According to anisotropic Eliashberg theory in r2SCAN, rhombohedral Ga4Al5 (No. 166) (spin-orbit: if heavy) has an anisotropic Eliashberg Tc (r2SCAN, with any spin-orbit correction) of 3.7 K.